CaNa2Se2 (Ibam, orthorhombic) | PBEsol | cell volume V: 591.5 Å³ | number of formula units Z: 4
CdGa5P4 (R3m) | GFN1-xTB (tight binding) | cell volume V (hexagonal axes): 770.4 Å³ | number of formula units Z: 3 | volume per atom: 25.68 Å³
VSe2 (P-3m1, trigonal) | LDA (remark: not the ground state) | cell volume V: 55.61 Å³ | number of atoms in the cell: 3
PdCaGe (P-6m2, hexagonal) | r2SCAN | cell volume V (3 atoms): 62.58 Å³ | volume per atom: 20.86 Å³
MgBaP2 (Cm, monoclinic) | r2SCAN+rVV10 | cell volume V: 400.0 Å³ | number of atoms in the cell: 16
SnSe2 (Fd-3m, cubic) | PBEsol | cell volume V: 1269 Å³ | number of atoms in the cell: 48 | volume per atom: 26.44 Å³
CrCoP2 (Pmc21, orthorhombic) | PBEsol | cell volume V (8 atoms): 91.84 Å³
chalcopyrite SnZnP2 (I-42d, tetragonal) | HSE06 | cell volume V: 364.7 Å³ | number of formula units Z: 4
HfAgKS3 (Cmcm, orthorhombic) | HSE06 | cell volume V: 553.5 Å³ | number of formula units Z: 4
AlInZrMg (Pmmm, orthorhombic) | r2SCAN | cell volume V (Z = 1): 79.36 Å³ | volume per atom: 19.84 Å³
AsF3 (P63/mmc, hexagonal) | LDA | cell volume V: 80.36 Å³ | number of atoms in the cell: 8 | volume per atom: 10.05 Å³
Y5Te2 (C2/c, monoclinic) | r2SCAN+rVV10 | cell volume V: 859.3 Å³ | number of formula units Z: 4 | volume per atom: 30.69 Å³
GaLuPAs (Pmm2, orthorhombic) | PET-MAD-S 1.6 (machine-learned potential) | cell volume V: 102.3 Å³ | number of formula units Z: 1
shandite-type Sn2Ni3S2 (R-3m, rhombohedral) | r2SCAN | cell volume V (hexagonal axes, 21 atoms): 342.3 Å³
AgLa3Mg2 (P4/mmm, tetragonal) | MS0 | cell volume V (Z = 1): 177.2 Å³
Cu3TeO3F3 (R3, rhombohedral) | r2SCAN+rVV10 | cell volume V (hexagonal axes): 363.0 Å³ | number of atoms in the cell: 30